We ran r²SCAN on Co$_{2}$La$_{8}$Rh$_{3}$ (C2/m, monoclinic) and found that its calculated band gap is 0.00 eV. When Ta2CoIr3 (R-3m) is calculated with PBEsol (remark: without LO-TO splitting), the highest optical phonon frequency at Γ is 342 cm^-1.